Computed values

When yttrium dicarbide in C2/m is calculated with DFT-r2SCAN, the ε_2^inter(3 eV) is 7.4 and the ε_2^inter(5 eV) is 5.4.

When Bi2O3 (P21/c) is measured, the formation enthalpy is -577 kJ/mol, or -1.196 eV/atom (298 K). We ran DFT-HSE06 on Bi2O3 in Pa-3 and found that its ΔH_f is -1.09 eV per atom.

We ran r2SCAN+rVV10 on AuSn(0001) [P6_3/mmc] on a strontium oxide (100) [Fm-3m] substrate and found that its minimum interfacial distance is 2.18 angstrom and its interface dipole Δ is 2.00 eV.

When Ti2NiPdGa2 in P-6m2 (at 12 GPa) is calculated with DFT-PBEsol, the mean atomic volume is 13.1 Å^3/atom.

We ran DFT-HSE06 on Ra2CdMoO6 in Fm-3m and found that its calculated band gap is 3.69 eV.

When CaAgP in P4/nmm is calculated with DFT-r2SCAN, the energy above the hull (EAH) is 62 meV/atom, the cohesive energy is 3.59 eV per atom and the theoretical density is 4.83 g/cm3.

When ZnScCrO4 in Imma is calculated with DFT-HSE06, the max abs(m) in Cr atomic spheres is 2.46 μ_B.

We ran DFT-r2SCAN on Ti2Pd2AlSb in I-42d and found that its energy above the hull (EAH) is 59 meV/atom, its cohesive energy is 4.61 eV per atom, its theoretical density is 6.78 g/cm3 and its formation energy with SOC is -0.657 eV per atom.